Calculated properties

AM05 predicts that RbKCd2Cl4Br2 in I4/mmm has a cell volume of 598.6 Å³, a number of atoms in the cell of 20 and a volume per atom of 29.93 Å³.
DFT (PBEsol) gives BaSr2O3 in Cmcm a cell volume (Z = 4) of 423.1 Å³.
DFT (r2SCAN) gives Cu3AgSi2S2Se4 in P1 a conventional cell volume (12 atoms) of 244.7 Å³.
PET-MAD-S 1.6 (machine-learned potential) gives Sc4InGa in Amm2 a unit cell volume of 260.5 Å³, a number of atoms in the cell of 12 and a volume per atom of 21.70 Å³.